GGA-PBEsol predicts that Hf₂InN (space group No. 166) has a unit cell volume (hexagonal axes) of 196.4 Å³, a number of atoms in the cell of 12 and a volume per atom of 16.37 Å³.

PET-MAD-S 1.6 (machine-learned potential) gives Nb₄VGe₃ (space group No. 140) a unit cell volume of 513.6 Å³ and a number of atoms in the cell of 32.

r²SCAN+SOC predicts that PtGeTe (space group No. 31) has a unit cell volume of 129.6 Å³, a number of formula units Z of 2 and a volume per atom of 21.60 Å³.

GGA-PBEsol gives Cd6Se5Te (space group Cm) a unit cell volume (Z = 2) of 700.5 Å³.

rev-vdW-DF2 gives AlGeTe₃ (space group No. 162) a unit cell volume (10 atoms) of 299.4 Å³.

HSE06 hybrid DFT predicts that MgZnGa₄Se₆Te₂ (space group No. 5) has a unit cell volume of 743.4 Å³, a number of formula units Z of 2 and a volume per atom of 26.55 Å³.

MACE-MPA-0 (machine-learned potential) gives Ge₂SiC (space group No. 160) a unit cell volume (hexagonal axes, Z = 3) of 195.0 Å³ and a volume per atom of 16.25 Å³.

r2SCAN meta-GGA gives Ca(HF₂)F (space group No. 64) a unit cell volume (Z = 8) of 424.0 Å³ and a volume per atom of 10.60 Å³.

r²SCAN+rVV10 gives 1T-vanadium ditelluride a unit cell volume (3 atoms) of 78.09 Å³.

rev-vdW-DF2 gives ordered Hg₀.₅Zn₀.₅S (space group No. 156) a unit cell volume of 92.51 Å³ and a number of atoms in the cell of 4.

rev-vdW-DF2 gives MoSn₄S₁₀ (space group No. 164) a unit cell volume (15 atoms) of 328.2 Å³.

r²SCAN+rVV10 predicts that Rb4Ag3Cl10 (space group I4/mmm) has a unit cell volume (34 atoms) of 919.7 Å³.